Simulation summary

Q: What does DFT (r2SCAN) give for Na2Mg(CO3)2 [R-3]?
A: The one-dimensional rms displacement of Na atoms at 298 K is 0.120 Å, the one-dimensional rms displacement of Mg atoms at 298 K is 0.083 Å, the one-dimensional rms displacement of C atoms at 298 K is 0.082 Å and the one-dimensional rms displacement of O atoms at 298 K is 0.105 Å.

Q: What does DFT (r2SCAN) give for tetragonal AlAg5 [#123] (+1.5% axial strain in the [100] direction)?
A: The wavenumber of the lowest-lying optical phonon at the Brillouin zone centre (negative if imaginary) is 56.69 cm-1.

Q: What does BLYP give for tetragonal IrV?
A: The bulk elastic modulus is 244 GPa.

Task: estimate the HSE06+D3 result for rhombohedral ZnHgTeS [#160].
Answer: formation energy -0.4 eV/atom

Q: What does r²SCAN+rVV10 give for glassy Sn-Si-Ga-O (cation ratio Sn:Si:Ga = 53:27:20) (remark: a learned potential made the glass)?
A: The density ρ is 5.121 g cm⁻³, the Young's modulus (Y) is 102.996 GPa, the average number of nearest neighbors per cation is 5.092, the average bond length d_avg is 1.945 Å and the E_form is -2.075 eV/atom.

Task: estimate the hybrid DFT (HSE06) result for tetragonal Cr2WTiN2 [#99].
Answer: electronic density of states near the Fermi level (within about 0.2 eV) 0.332 states/eV per atom

Q: What does OFR2 give for tetragonal GaAg4 [#87]?
A: The magnetic moment is 0.0 Bohr magnetons per atom.

Q: What does PET-OMat-S (machine-learned potential) give for tetragonal Pd2YAg [#123]?
A: The formation energy is -0.6 eV/atom.

Q: What does DFT (r2SCAN) give for monoclinic InWBa3P4 [#15]?
A: The formation energy is -0.9 eV/atom.

Task: estimate the DFT (r2SCAN) result for monoclinic SnNiLa [#12].
Answer: mean atoms-in-molecules (AIM) basin volume for La 23.8 Å3, mean atoms-in-molecules (AIM) basin volume for Ni 17.3 Å3 and mean atoms-in-molecules (AIM) basin volume for Sn 29.1 Å3

Q: What does DFT (r2SCAN) give for tetragonal SnTiSc2C [#123]?
A: The Sc 3d PDOS at EF (states/eV/Sc atom) is 0.63, the Ti 3d PDOS at EF (states/eV/Ti atom) is 0.96, the Sn 5s PDOS at EF (states/eV/Sn atom) is 0.007, the Sn 5p PDOS at EF (states/eV/Sn atom) is 0.053 and the C 2p PDOS at EF (states/eV/C atom) is 0.059.

Task: estimate the DFT (r2SCAN) result for tetragonal Mo5Sb4 [#87].
Answer: g(EF) 0.56 per eV per atom

Task: estimate the PET-OMat-S (machine-learned potential) result for Ag substituting for Au in MgScPtAu [F-43m] (1 in 16).
Answer: ΔE_sub 0.8 eV

Task: estimate the r²SCAN+rVV10 result for B1 zirconium carbide.
Answer: magnetic moment 0.0 Bohr magnetons per atom

Task: estimate the DFT (r2SCAN) result for Mg2PtAu6 [C2/m].
Answer: minimum Mg–Pt interatomic distance 2.78 Å, dNN(Au–Au) 2.79 Å and minimum Mg–Au interatomic distance 2.79 Å

Q: What does r²SCAN+rVV10 give for orthorhombic CrMgCs2S4 [#70]?
A: The E_hull is 73 meV atom⁻¹, the cohesive energy per atom is 3.71 eV/atom and the density ρ is 3.18 g cm⁻³.

Q: What does DFT (r2SCAN) give for trigonal Cu2CaSrGe2 [#164]?
A: The Drude plasma frequency is 4.60 eV, the r.m.s. Fermi speed is 5.43 ×10⁵ m/s, the ρλ is 15.0 ×10⁻¹⁶ Ω m², the minimum plasma energy ħω_p is 1.65 eV, the highest plasma frequency ωp in any direction is 5.51 eV and the resistivity × MFP along the best axis is 11.1 ×10⁻¹⁶ Ω m².

Q: What does r²SCAN+U give for monoclinic U2K5Cl12 [#12]?
A: The U 6d PDOS at EF (states/eV/U atom) is 0.029, the U 5f PDOS at EF (states/eV/U atom) is 4.97 and the Cl 3p PDOS at EF (states/eV/Cl atom) is 0.079.

Task: estimate the DFT (r2SCAN) result for orthorhombic CuPt2Mg3 [#65].
Answer: Pt 5d PDOS at EF (states/eV/Pt atom) 0.20 and Cu 3d PDOS at EF (states/eV/Cu atom) 0.087

Q: What does DFT (PBEsol) give for Au3Pd2In [P-6m2]?
A: The volume is 17 Å3/atom.

Q: What does r²SCAN + spin-orbit coupling give for monoclinic RhInBr6 [#5]?
A: The magnitude of the valence-band spin splitting is 7 meV, the conduction band spin-splitting energy is 4 meV and the conduction-band spin-splitting coefficient α is 0.05 eV Å.

Q: What does PET-MAD-S 1.6 (machine-learned potential) give for monoclinic NbVCN [#12] (pressure: 6 GPa)?
A: The volume is 10 Å3/atom.

Task: estimate the r²SCAN+U result for triclinic CaCr2P4O14 [#1].
Answer: formation energy -2.6 eV/atom

Task: estimate the r²SCAN + spin-orbit coupling result for electrons as charge carriers in monoclinic BaAu2S4O16 [#12] (remark: The electrons are so heavy that they may hop rather than move in bands, which the calculation assumes).
Answer: Seebeck coefficient S at T = 900 K and doping concentration 1e+18 cm⁻³ -813 uV/K, Seebeck coefficient S at T = 900 K and doping concentration 1e+19 cm⁻³ -615 uV/K, Seebeck coefficient S at T = 900 K and doping concentration 1e+20 cm⁻³ -416 uV/K and Seebeck coefficient S at T = 900 K and doping concentration 1e+21 cm⁻³ -216 uV/K